Calculated properties

AgInSnTe3Se (P1) / PBE0-1/3 / cell volume: 234.3 Å³ / number of atoms in the cell: 7
Al (Fm-3m) / vdW-DF-C09 / cell volume (4 atoms): 65.53 Å³ / volume per atom: 16.38 Å³
Ti2NiSn (Ama2) / DFT (PBE) / cell volume (16 atoms): 265.8 Å³
LiSr5GdMg5O12 (P21/m) / r2SCAN meta-GGA / cell volume (48 atoms): 622.6 Å³